{"compound": "Ca3In2Ge3O12", "space_group": "Ia-3d", "method": "r2SCAN", "zz component of the O electric-field-gradient tensor in its principal axis system [×10²¹ V/m²]": 9.81, "η of the EFG at O": 0.42, "absolute value of the nuclear quadrupole coupling constant of oxygen [MHz]": 6.07, "highest ν_NQR(O) [MHz]": 1.77}
{"compound": "Bi4Y2LaCa", "space_group": "No. 10", "method": "r2SCAN+rVV10", "zz component of the Ca electric-field-gradient tensor in its principal axis system [×10²¹ V/m²]": -0.08, "η of the EFG at Ca": 0.66, "absolute value of the nuclear quadrupole coupling constant of calcium [MHz]": 0.081, "highest ν_NQR(Ca) [MHz]": 0.017, "zz component of the La electric-field-gradient tensor in its principal axis system [×10²¹ V/m²]": 0.50, "η of the EFG at La": 0.11}
{"compound": "Sc2Se", "space_group": "No. 194", "method": "r2SCAN", "zz component of the Sc electric-field-gradient tensor in its principal axis system [×10²¹ V/m²]": -1.58, "η of the EFG at Sc": 0.00, "absolute value of the nuclear quadrupole coupling constant of scandium [MHz]": 8.41, "highest ν_NQR(Sc) [MHz]": 1.80, "zz component of the Se electric-field-gradient tensor in its principal axis system [×10²¹ V/m²]": 5.78, "η of the EFG at Se": 0.00}
{"compound": "Sr2ScPd4Ge3", "space_group": "P-4m2", "method": "r2SCAN", "zz component of the Sr electric-field-gradient tensor in its principal axis system [×10²¹ V/m²]": 2.43, "η of the EFG at Sr": 0.24, "absolute value of the nuclear quadrupole coupling constant of strontium [MHz]": 17.9, "highest ν_NQR(Sr) [MHz]": 2.97, "zz component of the Sc electric-field-gradient tensor in its principal axis system [×10²¹ V/m²]": 3.02, "η of the EFG at Sc": 0.00}